compound; space group; system; functional; S (300 K, doping 1e+18 cm⁻³) [uV/K]; S (300 K, doping 1e+19 cm⁻³) [uV/K]; S (300 K, doping 1e+20 cm⁻³) [uV/K]; S (300 K, doping 1e+21 cm⁻³) [uV/K]
Nd4O4Se3; Amm2; holes; DFT-HSE06; 625; 427; 233; 66